First-principles data

trigonal Ga$_3$AlIn$_2$N$_6$ (P31m) was studied in DFT-r2SCAN, where its unit-cell volume equals 149.9 Å³ and its number of atoms in the cell equals 12. Ti7Sn (I4/mmm) was studied in HISS (remark: doubtful), where its unit-cell volume equals 285.0 Å³ and its number of formula units Z equals 2. orthorhombic Sr$_2$ZrPbO$_6$ (Amm2) was studied in MACE-MPA-0 (machine-learned potential), where its unit-cell volume (20 atoms) equals 309.0 Å³. Within r²SCAN+U, monoclinic Nd$_2$FeAlO$_6$ (P2$_1$/c) is found to have a unit-cell volume (20 atoms) of 226.4 Å³ and a volume per atom of 11.32 Å³. monoclinic Fe$_2$MoTe$_6$ (C2/m) was studied in rVV10, where its unit-cell volume equals 445.3 Å³, its number of formula units Z equals 2 and its volume per atom equals 24.74 Å³. Within vdW-DF-C09, rhombohedral LuCuO$_2$ (R-3m) is found to have a unit-cell volume (hexagonal axes) of 173.3 Å³ and a number of formula units Z of 3. trigonal tellurium was studied in DFT (LDA), where its unit-cell volume (3 atoms) equals 96.31 Å³ and its volume per atom equals 32.10 Å³. Within DFT-r2SCAN, hexagonal CrAu$_3$ (P6$_3$/mmc) is found to have a unit-cell volume (8 atoms) of 136.6 Å³.